Compound & Symmetry & Theory & Remark & Result \\
\hline
GeO2 & I41/amd & MACE-MPA-0 (machine-learned potential) & - & unit cell volume (Z = 4) 130.1 Å³ \\
Mn₂Mo₃O₈ & P6₃mc & PBE0 & - & unit cell volume 296.7 Å³; number of formula units Z 2 \\
NbSe2 & Cm & HSE06+D3(BJ) & - & unit cell volume (6 atoms) 121.0 Å³ \\
GeBiSbSe₄ & R3m & rev-vdW-DF2 & - & unit cell volume (hexagonal axes, Z = 3) 558.0 Å³ \\
hcp silver & - & DFT-r2SCAN & - & unit cell volume 34.68 Å³; number of atoms in the cell 2 \\
Li₂Mg₂₂N₇F₂₅ & Amm2 & r2SCAN+rVV10 & - & unit cell volume (112 atoms) 1175 Å³ \\
CaYRh₂ & P4/mmm & DFT-r2SCAN & - & unit cell volume 79.44 Å³; number of atoms in the cell 4; volume per atom 19.86 Å³ \\
Ca₄MgAg & P4/mmm & DFT-PBEsol & - & unit cell volume 189.2 Å³; number of formula units Z 1 \\
NaGaSi & P63/mmc & DFT (LDA) & - & unit cell volume 128.4 Å³; number of formula units Z 2 \\
Na2Co2TeO6 & C2/m & DFT-r2SCAN & doubtful: the cells may differ in a second way, such as a distortion that only some of them made, so their differences needn't come from the stated change & unit cell volume 257.3 Å³; number of atoms in the cell 22 \\
Sc₂O₂ClBr & P4mm & DFT-r2SCAN & - & unit cell volume 106.1 Å³; number of formula units Z 1 \\
nickel niobate & Pbcn & rev-vdW-DF2 & - & unit cell volume (36 atoms) 401.0 Å³ \\
InMnF₃ & Ama2 & DFT-r2SCAN & not the ground state & unit cell volume (20 atoms) 368.1 Å³ \\
TiCoGe & P6̄2m & AM05 & - & unit cell volume 119.4 Å³; number of atoms in the cell 9; volume per atom 13.27 Å³ \\
cesium hexafluorosilicate & Fm3̄m & DFT (LDA) & - & unit cell volume (36 atoms) 640.6 Å³ \\
LiCu₂SbS₄ & I4̄ & r2SCAN+rVV10 & - & unit cell volume 314.4 Å³; number of formula units Z 2 \\
CSi3 & R3m & PET-OMAD-S (machine-learned potential) & - & unit cell volume (hexagonal axes, Z = 3) 174.5 Å³ \\
WTiO₄ & Cmmm & DFT-PBE & - & unit cell volume (12 atoms) 132.6 Å³; volume per atom 11.05 Å³ \\
Hf₄CN₃ & P6₃/mmc & DFT-r2SCAN & - & unit cell volume (16 atoms) 191.5 Å³ \\
RuPt & R3̄m & vdW-DF3-opt1 & - & unit cell volume (hexagonal axes, Z = 6) 172.5 Å³ \\
Heusler ScPd₂Ga & - & DFT-PBEsol & - & unit cell volume 249.8 Å³; number of atoms in the cell 16 \\
Sr₂BiNbO₆ & P4/mmm & MACE-MPA-0 (machine-learned potential) & - & unit cell volume 155.6 Å³; number of atoms in the cell 10 \\
SrBeBiH & P3̄m1 & DFT-r2SCAN & - & unit cell volume (8 atoms) 163.6 Å³; volume per atom 20.45 Å³ \\
Mn₁₀Ir₁₆P₃ & I4/mmm & DFT-r2SCAN & - & unit cell volume 801.0 Å³; number of atoms in the cell 58 \\
In4AlGaPAs5 & Cm & DFT-PBEsol & - & unit cell volume (24 atoms) 619.9 Å³; volume per atom 25.83 Å³ \\
NpOsB₄ & Pbam & DFT-r2SCAN & - & unit cell volume (Z = 4) 247.9 Å³ \\
H₃OI & R3m & sX-LDA & doubtful: it relaxed to a cell whose proportions differ from the given one's by over 8% & unit cell volume (hexagonal axes, Z = 3) 229.3 Å³ \\
HfVAl & R3̄m & DFT-r2SCAN & - & unit cell volume (hexagonal axes) 920.2 Å³; number of atoms in the cell 54 \\
Pb₃CdSeTe₃ & Pmmm & DFT-PBE & - & unit cell volume 261.9 Å³; number of atoms in the cell 8; volume per atom 32.73 Å³ \\
CdAl₂GeAs₄ & I4̄ & r2SCAN+rVV10 & - & unit cell volume (16 atoms) 380.2 Å³ \\
ScHfCo₂ & P4/mmm & DFT-r2SCAN & - & unit cell volume (4 atoms) 62.82 Å³; volume per atom 15.70 Å³ \\
TmTa₅B₁₂ & P6/mmm & DFT-r2SCAN & - & unit cell volume 169.6 Å³; number of atoms in the cell 18; volume per atom 9.420 Å³ \\